First-principles data

Q: What does DFT-HSE06 give for N_i in InMg2PN4 (space group Pmn21, orthorhombic)?
A: The (+2/+1) CTL above the VBM is 0.40 eV, the (+2/+1) CTL below the CBM is 2.81 eV, the (+1/0) CTL above the VBM is 1.04 eV, the (+1/0) CTL below the CBM is 2.17 eV, the (0/−1) CTL above the VBM is 2.47 eV and the (0/−1) CTL below the CBM is 0.74 eV.

Q: What does DFT-HSE06 give for Bi_Pb in pre-perovskite TiPbO3 (space group I4/m, tetragonal) (remark: further charges may be stable)?
A: The (+1/0) CTL above the VBM is 3.37 eV and the (+1/0) CTL below the CBM is 0.14 eV.

Q: What does PBE0 give for B on Si's site next to Hf on Si's site in beta-Si3N4 (space group P63/m) (remark: some electrons of B_Si–Hf_Si(-2) may be the host's own; some electrons of B_Si–Hf_Si(-3) may be the host's own)?
A: The (−2/−3) CTL above the VBM is 5.84 eV.

Task: estimate the DFT-HSE06 result for Al on Mg's site in MgCdO2 (space group Cm) (site 2a at 0.26 0 0.76).
Answer: (+1/0) CTL above the VBM 2.36 eV and (+1/0) CTL below the CBM 0.06 eV

Q: What does r²SCAN with HSE06 band edges give for Ba on Rb's site in Rb2Na3ReO6 (space group C2/m) (remark: further charges may be stable)?
A: The (+1/0) CTL above the VBM is 2.56 eV and the (+1/0) CTL below the CBM is 0.98 eV.

Q: What does DFT-HSE06 give for In_Ba in double perovskite NbInBa2O6?
A: The (+1/−1) CTL above the VBM is 2.49 eV and the (+1/−1) CTL below the CBM is 2.63 eV.

Task: estimate the DFT-HSE06 result for Fe_Ca in CaSrTeSe (space group R3m, rhombohedral).
Answer: (+1/0) CTL above the VBM 0.05 eV, (+1/0) CTL below the CBM 2.36 eV, (0/−1) CTL above the VBM 2.00 eV and (0/−1) CTL below the CBM 0.41 eV

Task: estimate the DFT-HSE06 result for V_N in C4H2Cl2N4O2 (space group C2/c, monoclinic) (8f site, fractional coordinates 0.15, 0.16, 0.02) (remark: further charges may be stable).
Answer: (+1/0) CTL above the VBM 2.46 eV, (+1/0) CTL below the CBM 1.04 eV, (0/−1) CTL above the VBM 2.83 eV and (0/−1) CTL below the CBM 0.67 eV

Q: What does DD-RSH-CAM give for F_Se in monoclinic Ga2Se3 (4a (0.13, 0.41, 0.36))?
A: The (+1/−1) CTL above the VBM is 1.78 eV and the (+1/−1) CTL below the CBM is 0.74 eV.

Q: What does DD-RSH-CAM give for Ba on Zn's site in BaZn2(PO4)2 (space group P21/c) (site 4e at 0.43 0.07 0.71)?
A: The (+1/0) CTL above the VBM is 2.27 eV and the (+1/0) CTL below the CBM is 6.63 eV.

Q: What does DFT-r2SCAN give for the Nb_Sn–N_O pair in tetragonal rutile SnO2?
A: The (+1/0) CTL above the VBM is 0.57 eV.

Task: estimate the r²SCAN with HSE06 band edges result for Cr on Ta's site in B-Ta2O5 (space group C2/c).
Answer: (+1/0) CTL above the VBM 1.59 eV, (+1/0) CTL below the CBM 3.10 eV, (0/−1) CTL above the VBM 2.04 eV, (0/−1) CTL below the CBM 2.65 eV, (−1/−2) CTL above the VBM 2.26 eV and (−1/−2) CTL below the CBM 2.43 eV

Q: What does r²SCAN+rVV10 with HSE06 band edges give for Se_i in SiSe2 (space group I-42d, tetragonal) (remark: further charges may be stable)?
A: The (+2/+1) CTL above the VBM is 0.28 eV, the (+2/+1) CTL below the CBM is 2.99 eV, the (+1/0) CTL above the VBM is 0.39 eV, the (+1/0) CTL below the CBM is 2.88 eV, the (0/−2) CTL above the VBM is 2.96 eV and the (0/−2) CTL below the CBM is 0.31 eV.

Task: estimate the DFT-HSE06 result for As_Se in TiCuPSe5 (space group P-1, triclinic) (Wyckoff 2i, at 0.09 0.08 0.29 in direct coordinates) (remark: further charges may be stable).
Answer: (+1/0) CTL above the VBM 0.46 eV and (+1/0) CTL below the CBM 0.47 eV

Q: What does DFT-HSE06 give for Cu_Hg in stannite HgCu2SiTe4?
A: The (0/−1) CTL above the VBM is 0.02 eV and the (0/−1) CTL below the CBM is 0.82 eV.

Q: What does DFT-HSE06 give for neodymium incorporated on the aluminum sublattice in Al2Si2O7 (space group C2/c) (remark: 4f levels left out)?
A: The (+1/0) CTL above the VBM is 0.80 eV, the (+1/0) CTL below the CBM is 6.38 eV, the (0/−2) CTL above the VBM is 6.31 eV and the (0/−2) CTL below the CBM is 0.88 eV.

Task: estimate the DFT-HSE06 result for the V_O–Hf_In pair in cubic In2O3.
Answer: (+3/+2) CTL above the VBM 2.32 eV, (+3/+2) CTL below the CBM 0.28 eV, (+2/+1) CTL above the VBM 2.37 eV and (+2/+1) CTL below the CBM 0.23 eV

Q: What does DD-RSH-CAM give for Cu_Mg in AlMg2CuSe4 (space group I-42m, tetragonal)?
A: The (+1/0) CTL above the VBM is 1.02 eV, the (+1/0) CTL below the CBM is 2.67 eV, the (0/−1) CTL above the VBM is 2.03 eV and the (0/−1) CTL below the CBM is 1.66 eV.

Task: estimate the DFT-HSE06 result for S_N in Y4N2S3 (space group Pnnm, orthorhombic) (remark: further charges may be stable).
Answer: (+1/0) CTL above the VBM 2.07 eV and (+1/0) CTL below the CBM 0.05 eV

Q: What does r²SCAN with HSE06 band edges give for Mg_Al in calcium ferrite-type Al2MgO4 (space group Pnma, orthorhombic) (4c lattice site at (0.06, 0.25, 0.38) in reduced coordinates) (remark: further charges may be stable)?
A: The (0/−1) CTL above the VBM is 1.53 eV and the (0/−1) CTL below the CBM is 5.60 eV.

Task: estimate the r²SCAN+rVV10 with HSE06 band edges result for Mg_Ge in chalcopyrite MgGeSb2 (remark: further charges may be stable).
Answer: (−1/−2) CTL above the VBM 0.22 eV and (−1/−2) CTL below the CBM 0.77 eV

Task: estimate the PBE0 result for F on O's site next to interstitial H in monoclinic HfO2 (space group P21/c).
Answer: (+2/0) CTL above the VBM 4.15 eV and (0/−2) CTL above the VBM 5.92 eV

Task: estimate the r²SCAN+rVV10 with HSE06 band edges result for V_Cd in CdC4N2H4Cl2 (space group C2/m, monoclinic) (remark: further charges may be stable).
Answer: (−1/−2) CTL above the VBM 1.81 eV and (−1/−2) CTL below the CBM 2.03 eV

Q: What does r²SCAN with HSE06 band edges give for Ba vacancy in Ba2YTaO6 (space group Fm-3m) (remark: further charges may be stable; The perfect crystal gains by a distortion that a defect or a carrier set off in another calculation, so it is probably unstable at 0 K, and these numbers are for the undistorted form)?
A: The (+2/−1) CTL above the VBM is 0.32 eV, the (+2/−1) CTL below the CBM is 4.64 eV, the (−1/−2) CTL above the VBM is 0.82 eV and the (−1/−2) CTL below the CBM is 4.14 eV.

Task: estimate the r²SCAN with HSE06 band edges result for F_O in Zn2As2O7 (space group C2/c, monoclinic) (8f site, fractional coordinates 0.05, 0.35, 0.44).
Answer: (+1/−1) CTL above the VBM 2.62 eV and (+1/−1) CTL below the CBM 1.58 eV

Q: What does DFT-HSE06 give for H_i in ZnSrPF (space group P4/nmm, tetragonal)?
A: The (+1/−1) CTL above the VBM is 1.44 eV and the (+1/−1) CTL below the CBM is 0.27 eV.

Q: What does DFT-r2SCAN give for Cl on S's site next to Mo on W's site in 2H-WS2 (space group P63/mmc) (remark: at or just beyond a band edge in HSE06)?
A: The (0/−1) CTL above the VBM is 1.25 eV.

Q: What does DFT-r2SCAN give for the Zr_Al–Cl_O pair in alpha-Al2O3 (remark: Cl_O–Zr_Al(-1) has rearranged away from the named sites; the host may rearrange around Cl_O–Zr_Al(-1))?
A: The (0/−1) CTL above the VBM is 6.64 eV.

Q: What does r²SCAN with HSE06 band edges give for V_F in Sr2TeF2 (space group I4/mmm, tetragonal)?
A: The (+1/0) CTL above the VBM is 1.50 eV, the (+1/0) CTL below the CBM is 1.62 eV, the (0/−1) CTL above the VBM is 2.92 eV and the (0/−1) CTL below the CBM is 0.20 eV.

Task: estimate the DFT-HSE06 result for O_As in AlZnAsSe (space group R3m, rhombohedral).
Answer: (+1/−1) CTL above the VBM 1.63 eV and (+1/−1) CTL below the CBM 0.78 eV

Q: What does r²SCAN with HSE06 band edges give for Si on Mg's site in MgSiO3 (space group Pbca) (site 8c at 0.14 0.12 0.15) (remark: further charges may be stable)?
A: The (+2/0) CTL above the VBM is 4.89 eV and the (+2/0) CTL below the CBM is 1.88 eV.

Q: What does DFT-HSE06 give for F_S in NdKS2 (space group R-3m, rhombohedral) (remark: 4f levels left out)?
A: The (+1/0) CTL above the VBM is 3.07 eV and the (+1/0) CTL below the CBM is 0.06 eV.